Simulation summary

[r²SCAN] Ti3Mo3B4 (1 0 2) surface (#38): γ_surf = 3.31 J/m2
[r²SCAN] UCu4Al8 (1 1 0) surface (#139), terminated by a half layer of Cu over 2 Al: γ_surf = 1.52 J/m2
[r²SCAN] Ni4Al (Imma), (001) surface, 11.9 Å film: γ_surf = 2.28 J/m2
[r²SCAN] ScAsTe (1 0 3) surface (#62): γ_surf = 0.61 J/m2
[r2SCAN+rVV10] Cu2ZnFeAl3Te8 (P-421m), (114) surface (remark: may be polar): γ_surf = 0.56 J/m2
[r²SCAN] LiIrPd3CdZn2 (1 1 0) surface (#67): γ_surf = 1.51 J/m2
[r²SCAN] Ag2GaAlTe4 (0 0 1) surface (#121) (remark: may be polar): γ_surf = 0.80 J/m2
[r²SCAN] Sr2CuO2Cl (0001) surface (#166), alternative termination (remark: may be polar): γ_surf = 1.47 J/m2
[r²SCAN] Pt5Zn4Ga (1 1 1) surface (#47): γ_surf = 1.43 J/m2
[r²SCAN] TlPbZrTaO6 (Pmn21), (101) surface: γ_surf = 0.82 J/m2
[LDA] TaNbN2 (1 0 0) surface (#44), film thickness 8.7 Å (remark: doubtful: it includes the strain energy of another functional's geometry): γ_surf = 3.76 J/m2
[r2SCAN+SOC] Ta4Nb5 (10-10) surface (#164), film thickness 12.0 Å (remark: doubtful: it includes the strain energy of another functional's geometry): γ_surf = 2.65 J/m2